Computed values

## Ba5Co5O14 (#164)
r²SCAN results
unit cell volume: 326.6 Å³
number of formula units Z: 1
volume per atom: 13.61 Å³